- Zr6Co7Al16 in Fm-3m: r2SCAN mean Zr on-site force constant 154 N/m, mean Co on-site force constant 144 N/m, mean Al on-site force constant 151 N/m